Computed values

When a PbCl2-type calcium difluoride(011) slab (top layer F, then F and Ca, from the bulk band edges) is calculated with HSE, the surface electron affinity χ is -0.19 eV.
We ran r2SCAN-L on N substituting for O (6-fold site) in Rb2LaNb2O7Cl in P4/mmm (7.14% N) and found that its total spin magnetic moment of the cell is 1 μB.
We ran PET-MAD-S 1.6 (machine-learned potential) on RbCa2O6At in #148 (remark: without LO-TO splitting) and found that its top zone-centre optical mode is 661 cm^-1.
We ran DD-RSH-CAM on a neutral Cl interstitial in Cs4ClI3 in Cmmm (32-atom cell) and found that its calculated electronic gap between occupied and empty levels is 3.560 eV, its total spin magnetic moment of the cell is 1 μB and its maximum local spin moment is 0.445 μB.
When selenium on the sulfur site in Cd4TeSeS2 in #121 (in the growth environment that most promotes this defect) is calculated with r2SCAN+rVV10 with HSE06 band edges, the E_form (EF at midgap) is -0.02 eV.
When C18H10F2N2O4 in #2 is calculated with HSE, the calculated electronic band gap is 2.15 eV.
When dibismuth trisulfate in #15 is calculated with r²SCAN, the oxygen 2p occupation number per atom is 4.9 and the band center ε_2p − E_VBM of occupied O states is -2.84 eV.
When Sc on Y's site in amorphous Y2O3 is calculated with HSE (remark: this method failed its lab check; a learned potential made the glass; the carrier often lies away from the defect), the standard deviation of the (+1/0) charge transition level above the VBM across sites is 0.17 eV and the standard deviation of the (0/-1) charge transition level above the VBM across sites is 0.27 eV.
We ran r2SCAN+rVV10 and r2SCAN on chalcopyrite lithium gallium ditelluride and found that its average LO phonon energy is 28 meV.
We ran r2SCAN+rVV10 with HSE06 band edges on P42/mnm TiO2(110) on F-43m CdSe(110) and found that its Ev(TiO2) - Ev(CdSe) is -2.34 eV and its Ec(TiO2) - Ec(CdSe) is -0.351 eV.
When ScZrCoGe2 in #12 is calculated with r²SCAN, the E_f is -0.76 eV per atom.
When interstitial Ca in Ca4Al6O13 in I-43m (in the growth that favours it most) is calculated with r2SCAN with HSE06 band edges (remark: further charges may be stable), the E_form (EF at midgap) is -1.03 eV.
When La4Pt3Au5 in #6 is calculated with r²SCAN, the average atomic basin volume of lanthanum from Bader analysis is 20.7 Å^3, the average atomic basin volume of platinum from Bader analysis is 24.6 Å^3 and the average atomic basin volume of gold from Bader analysis is 23.8 Å^3.
We ran r²SCAN on Mg2Si in Fm-3m (at 600 K) and found that its median mean free path of heat-carrying phonons is 12 nm, its median group speed of heat-conducting phonon modes is 4.2 km s⁻¹ and its τ_median of heat-conducting phonons is 2.4 ps.
When Cr4GeC2As in #187 is calculated with r²SCAN, the E_f is -0.08 eV per atom.
We ran PBEsol+SOC on A15 V3Sb in Pm-3n and found that its electrical resistivity at 300 K is 95.0 μΩ-cm.
We ran r²SCAN on LaCu2Ge2 in I4/mmm and found that its spectral reflectance R(λ) at 450 nm is 48 %, its spectral reflectance R(λ) at 550 nm is 47 %, its spectral reflectance R(λ) at 633 nm is 47 % and its spectral reflectance R(λ) at 650 nm is 48 %.
When a neutral V vacancy in V6IrAl in Pm-3 (32-atom cell) is calculated with HSE, the DOS within ~0.4 eV of EF is 0.646 states/eV per atom.
When ScCrS3 in #148 (T = 600 K) is calculated with r²SCAN, the phonon thermal conductivity is 4.6 W/(m·K), the lattice thermal conductivity without isotope scattering is 4.6 W/(m·K), the polycrystalline lattice thermal conductivity (100 nm grain size) is 3.4 W/(m·K), the thermal diffusivity due to phonons is 2.2 mm²/s, the constant-volume volumetric heat capacity ρc_v is 2.11 MJ/(m³ K) and the Cv-weighted anharmonic phonon linewidth as % of frequency is 2.0.
We ran r²SCAN on MgZr3Ni8 in #160 and found that its Im ε_inter at ħω = 0.5 eV is 102, its Im ε_inter at ħω = 0.75 eV is 69, its Im ε_inter at ħω = 1 eV is 52, its Im ε_inter at ħω = 1.25 eV is 52, its Im ε_inter at ħω = 1.5 eV is 41 and its Im ε_inter at ħω = 2 eV is 24.
We ran HSE on alpha-plumbous oxide and found that its m*_DOS,h (HSE06) is 3.31 m_0, its Nv*K* for holes (HSE06) is 2.8, its hole mass mh along the lowest-mass direction with the HSE06 hybrid functional is 0.86 m_0, its largest principal hole effective mass (HSE06) is 3.19 m_0, its smallest HSE06-calculated vertical energy distance from the hole band to the next band near the VB edge is 1.93 eV and its assured valence-band Fermi surface complexity factor Nv*K* from HSE06 is 2.8.
When the NaCl-type NdN(100)/orthorhombic AlGaN2(010) [wurtzite (10-10)] interface is calculated with r2SCAN+rVV10, the interface separation energy is 1.33 J m⁻², the shortest interatomic distance across the interface is 2.02 Å and the interface dipole is -1.77 eV.
We ran r²SCAN on Zn2Si2As3P in #5 and found that its highest phonon frequency ω_max is 470 cm^-1, its highest zone-centre LO frequency is 470 cm^-1, its mean vibrational frequency is 233 cm^-1, its ΘD from the first moment of the phonon DOS is 447 K, its largest phonon band gap is 53 cm^-1 and its zero-point vibrational energy is 43.3 meV/atom.
When Ta4AuC2S in P-6m2 is calculated with r²SCAN, the average atomic basin volume of tantalum from Bader analysis is 12.4 Å^3, the average atomic basin volume of gold from Bader analysis is 23.2 Å^3, the average atomic basin volume of carbon from Bader analysis is 11.3 Å^3 and the average atomic basin volume of sulfur from Bader analysis is 17.9 Å^3.